Simulation summary

| crystal | space group | theory | result |
|---|---|---|---|
| Sn3Ge3C2 | R3m | PET-OMAD-S (machine-learned potential) | unit-cell volume (hexagonal axes) 452.6 Å³; number of formula units Z 3 |
| Al2SSe2 | Imm2 | r2SCAN | unit-cell volume 243.8 Å³; number of formula units Z 2 |